Computed values

FeCoNi6B4 (Amm2), at 12 GPa by r2SCAN meta-GGA -> distance from B to its farthest first-shell neighbor 2.151 Å, relative volume variation -4.162 %
Al2BIn2P5 (Cm), +2.4% equibiaxial strain in (010) by HSE06 hybrid DFT -> distance from B to its farthest first-shell neighbor 2.190 Å, strain along the (010) plane normal -1.360 %
AlB2N3 (Cmc21) by r2SCAN meta-GGA -> distance from B to its farthest first-shell neighbor 1.642 Å